crystal	symmetry	theory	remark	result
Co1 Cu3 Pd2 Sn2	Pmmm	HISS	doubtful: it includes the strain energy of another functional's geometry	mixing enthalpy with respect to Pmmm Co3Cu3Sn2 and Pmmm Pd3Cu3Sn2 181.8 meV atom⁻¹
Al1 Hf2 Ir3	P63/mmc	r2SCAN	-	E_form -0.97 eV per atom